Mg$_2$Cd$_3$SSe$_4$ [Imm2, #44]
functional: PET-MAD-S 1.6+D3(BJ) (machine-learned potential)
lowest optical phonon frequency at Γ (imaginary shown as negative): 35.20 1/cm